{"compound": "trigonal CsBiSnCl6", "space_group": "P312", "method": "r2SCAN+rVV10", "mh (∥ ab) [mₑ]": 16, "c-axis hole effective mass [mₑ]": 20}
{"compound": "K7NbP4", "space_group": "Pmn21", "method": "r2SCAN+rVV10", "effective mass of holes in the a direction [mₑ]": 2.8, "b-axis hole effective mass [mₑ]": 7.0, "c-axis hole effective mass [mₑ]": 16}
{"compound": "monoclinic AgSc(SO4)2", "space_group": "C2/m", "method": "r²SCAN", "mh at 20° to the (001) plane normal [mₑ]": 3.2, "mh* (20° from a) [mₑ]": 8.1, "b-axis hole effective mass [mₑ]": 10}
{"compound": "trigonal CsCrGe2Cl8", "space_group": "P-3", "method": "r2SCAN+U+rVV10", "mh (∥ ab) [mₑ]": 4.3, "c-axis hole effective mass [mₑ]": 2.3}
{"compound": "CsK3Bi2O5", "space_group": "Cm", "method": "r²SCAN", "mh* (5° from a) [mₑ]": 1.7, "b-axis hole effective mass [mₑ]": 5.8, "mh at 5° to the (001) plane normal [mₑ]": 14}
{"compound": "rhombohedral Fr2Hf(BO3)2", "space_group": "R-3m", "method": "r²SCAN", "mh (∥ ab) [mₑ]": 1.3}
{"compound": "tetragonal BaCe2CuS5", "space_group": "I4/mcm", "method": "r²SCAN", "mh (∥ ab) [mₑ]": 26}
{"compound": "rhombohedral CuCoS2", "space_group": "R-3m", "method": "r²SCAN", "mh (∥ ab) [mₑ]": 1.5, "c-axis hole effective mass [mₑ]": 0.78}
{"compound": "KMgCl2F", "space_group": "P4/mmm", "method": "r²SCAN", "mh (∥ ab) [mₑ]": 1.3, "c-axis hole effective mass [mₑ]": 3.0}
{"compound": "C5H5CuN3O5", "space_group": "Pnma", "method": "r2SCAN+rVV10", "effective mass of holes in the a direction [mₑ]": 19, "b-axis hole effective mass [mₑ]": 28}
{"compound": "rhombohedral MgSbF6", "space_group": "R-3", "method": "r²SCAN", "mh (∥ ab) [mₑ]": 7.1, "c-axis hole effective mass [mₑ]": 4.8}
{"compound": "orthorhombic ammonium aluminium borohydride", "space_group": "Fddd", "method": "r2SCAN+rVV10", "effective mass of holes in the a direction [mₑ]": 2.4, "b-axis hole effective mass [mₑ]": 4.5, "c-axis hole effective mass [mₑ]": 10}
{"compound": "monoclinic LaBr2Cl", "space_group": "P21/m", "method": "r2SCAN+rVV10", "effective mass of holes in the [101] direction [mₑ]": 1.2, "b-axis hole effective mass [mₑ]": 1.5, "effective mass of holes in a direction inclined at 2° to [10−1] [mₑ]": 7.8}
{"compound": "KPbSb", "space_group": "P63mc", "method": "r2SCAN+rVV10", "mh (∥ ab) [mₑ]": 0.43, "c-axis hole effective mass [mₑ]": 0.26}
{"compound": "monoclinic Ca2PaScP4", "space_group": "P2/m", "method": "r²SCAN", "effective mass of holes in the [101] direction [mₑ]": 0.35, "b-axis hole effective mass [mₑ]": 0.82, "effective mass of holes in a direction inclined at 2° to [10−1] [mₑ]": 5.1}
{"compound": "monoclinic MnAl2I2Cl6", "space_group": "C2/m", "method": "r2SCAN+U+rVV10", "mh at 4° to the (001) plane normal [mₑ]": 14, "b-axis hole effective mass [mₑ]": 16, "mh* (4° from a) [mₑ]": 20}
{"compound": "CaZnPBr", "space_group": "R-3m", "method": "r2SCAN+rVV10", "mh (∥ ab) [mₑ]": 0.53}
{"compound": "rhombohedral Li3Tl3ZnBr8", "space_group": "R-3m", "method": "r2SCAN+rVV10", "mh (∥ ab) [mₑ]": 2.1, "c-axis hole effective mass [mₑ]": 0.29}
{"compound": "trigonal KGaPH", "space_group": "P3m1", "method": "r²SCAN", "mh (∥ ab) [mₑ]": 0.49, "c-axis hole effective mass [mₑ]": 2.7}
{"compound": "orthorhombic Li5ReN4", "space_group": "Pmmn", "method": "r²SCAN", "b-axis hole effective mass [mₑ]": 1.5, "effective mass of holes in the a direction [mₑ]": 1.9, "c-axis hole effective mass [mₑ]": 5.6}
{"compound": "CaY2F8", "space_group": "P4/mmm", "method": "r²SCAN", "mh (∥ ab) [mₑ]": 2.5, "c-axis hole effective mass [mₑ]": 6.8}
{"compound": "tetragonal Y2IrO6", "space_group": "P42/mnm", "method": "r²SCAN", "mh (∥ ab) [mₑ]": 1.6, "c-axis hole effective mass [mₑ]": 4.2}
{"compound": "Ag3BiSe3", "space_group": "R-3", "method": "r2SCAN+rVV10", "mh (∥ ab) [mₑ]": 0.76, "c-axis hole effective mass [mₑ]": 0.69}
{"compound": "C15H9NO3", "space_group": "P-1", "method": "r2SCAN+rVV10", "b-axis hole effective mass [mₑ]": 1.8, "mh* (4° from a) [mₑ]": 2.1}
{"compound": "orthorhombic Cs2NaYSb2", "space_group": "Ibam", "method": "r2SCAN+rVV10", "c-axis hole effective mass [mₑ]": 0.65, "effective mass of holes in the a direction [mₑ]": 0.91, "b-axis hole effective mass [mₑ]": 23}
{"compound": "monoclinic C8H4B2S6", "space_group": "P21/c", "method": "r2SCAN+rVV10", "b-axis hole effective mass [mₑ]": 1.4, "c-axis hole effective mass [mₑ]": 6.9, "effective mass of holes in the a direction [mₑ]": 46}
{"compound": "monoclinic Ba2(CN2)ICl", "space_group": "Cm", "method": "r2SCAN+rVV10", "hole effective mass perpendicular to the bc plane [mₑ]": 7.9, "b-axis hole effective mass [mₑ]": 11, "c-axis hole effective mass [mₑ]": 33}
{"compound": "CeZnAsN", "space_group": "R-3m", "method": "r²SCAN", "mh (∥ ab) [mₑ]": 0.67, "c-axis hole effective mass [mₑ]": 6.8}
{"compound": "C12H19CuN5O2S", "space_group": "P-1", "method": "r2SCAN+rVV10", "effective mass of holes at 3° to the ac-plane normal [mₑ]": 35}
{"compound": "tetragonal PbIn2F4", "space_group": "I4/mmm", "method": "r2SCAN+rVV10", "mh (∥ ab) [mₑ]": 2.7, "c-axis hole effective mass [mₑ]": 0.84}
{"compound": "orthorhombic SrYAgSe2S", "space_group": "Cmcm", "method": "r²SCAN", "effective mass of holes in the a direction [mₑ]": 0.53, "b-axis hole effective mass [mₑ]": 1.0, "c-axis hole effective mass [mₑ]": 1.2}
{"compound": "monoclinic Rb2HPO4·2H2O", "space_group": "P21/c", "method": "r²SCAN", "hole effective mass perpendicular to the bc plane [mₑ]": 25}